Calculated properties

1. Fr3Ru2O8 (R-3m, rhombohedral): r²SCAN states at Fermi level with spin-orbit coupling 0.74 per eV per atom
2. CuCo2Al3 (I4/mmm, tetragonal): GGA-PBEsol elastic constant C33 231.6 GPa, elastic constant C44 133.0 GPa, Poisson's ratio (Hill average) 0.282, longitudinal speed of sound in a polycrystal 6.834 km/s, transverse speed of sound in a polycrystal 3.766 km/s, elastic Debye temperature 549.5 K
3. Pd2Pt3Cu4 (C2/m, monoclinic): r²SCAN states at the Fermi level per eV per atom of its element (Pd 4d) 0.62, states at the Fermi level per eV per atom of its element (Pt 5d) 1.02, states at the Fermi level per eV per atom of its element (Cu 3d) 0.31
4. Y2FeNi (Amm2, orthorhombic): r²SCAN resistivity times mean free path along worst axis 94.2 ×10⁻¹⁶ Ω m²
5. ZnVO3 (C2/c, monoclinic): r2SCAN+U net magnetic moment 0.20 μB/atom
6. Ba5PN5 (C2/m): r²SCAN highest phonon frequency 812 cm-1, mean phonon frequency 276 cm-1, Debye temperature of the mean phonon frequency 530 K, widest phonon gap 187 cm-1, zero point energy 51.4 meV/atom, isochoric specific heat at 298 K 0.288 J/(g K)
7. Mg7PdIn2 (C2/c, monoclinic): r²SCAN states at the Fermi level 0.35 per eV per atom
8. C34H28O16 (P-1, triclinic): r2SCAN+rVV10 shifted to the HSE06 gap calculated onset above band gap 0.01 eV, onset of direct absorption at 10 per μm 3.07 eV, direct absorption at 589 nm 2.0 per μm, efficiency of an ideal solar cell 0.5 μm thick by direct absorption 20.0 %
9. Tl3Zn2Cl2F5 (I4/mmm, tetragonal): r2SCAN+rVV10 distance to the next valence band 0.00 eV
10. BaMg2Sb2 (I4/mmm, tetragonal): HSE calculated least direct gap 1.20 eV, calculated band gap with spin-orbit coupling 0.81 eV, calculated least direct gap with spin-orbit coupling 1.08 eV
11. KPuVO5 (C2/c, monoclinic): r2SCAN+U sizes of spin moments (with spin-orbit coupling, Pu) 3.29 μB, net spin moment (with spin-orbit coupling) 3.85 μB per formula unit
12. Ca3Si2P4 (P21/c): r²SCAN shear modulus 45.0 GPa, Young's modulus 109 GPa, Poisson ratio 0.21, density 2.53 g/cm³, hydrostatic bulk modulus 61.7 GPa, universal anisotropy index 0.24
13. Sn4TeS3 (Pm): r2SCAN+rVV10 hole density of states mass 1.2 m_e, effective density of valence states at 300 K 3.3e+19 per cm³, distance to the next valence band 0.73 eV
14. TlGdMo2O8 (P-3m1, trigonal): r²SCAN mean Bader basin volume (Tl) 29.6 Å³, mean Bader basin volume (Gd) 15.0 Å³, mean Bader basin volume (Mo) 11.5 Å³, mean Bader basin volume (O) 19.4 Å³
15. SrAl3Si (I4mm): PET-MAD-S 1.6 (machine-learned potential) shear modulus (Hill average) 30.99 GPa, Young's modulus (Hill average) 79.73 GPa, elastic constant C11 84.89 GPa, elastic constant C12 46.28 GPa, elastic constant C13 47.68 GPa, elastic constant C33 112.3 GPa
16. BeLi2Br4 (I-42m): HSE volume 26.7 Å³/atom
17. (011)-oriented Sr3Fe2O5 surface (Immm, orthorhombic), top layer a half-occupied layer of O, then Fe, O and Sr, from the bulk band edges: r2SCAN+U surface electron affinity 2.95 eV
18. Pd3PtSe4 (P42/m): r²SCAN absorption of a small sphere in water (400 to 700 nm) 15 μm²/μm³, absorption of a small sphere in water (700 to 1350 nm) 3.6 μm²/μm³
19. (100)-oriented MnCoAl12 surface (Amm2, orthorhombic), top layer a half-occupied layer of Al, then CoAl2: r²SCAN work function 4.40 eV
20. Sr14Al8Ge3 (R-3), (01-12) surface, ending in 2 Sr over Al and, on the other side, ending in Al over Sr: r²SCAN mean surface energy 0.58 J/m², mean tensile surface stress averaged over directions 0.6 N/m
21. RuPd7Si4 (P-43m, cubic): r²SCAN volume 15.2 Å³/atom
22. fcc aluminum (100)/cubic strontium titanate (100) junction: r2SCAN+rVV10 shortest distance across 1.94 Å, interface dipole 0.182 eV
23. RbBaCrO4 (Pnma, orthorhombic): r2SCAN+U volume 17.3 Å³/atom
24. CoPdPt2O6 (Cmmm, orthorhombic): r2SCAN+U gap slope with pressure 14.5 meV/GPa, calculated gap slope with log volume -3.15 eV, calculated least direct gap slope with log volume -3.15 eV, log moment slope with log volume 0.00, hydrostatic bulk modulus 217 GPa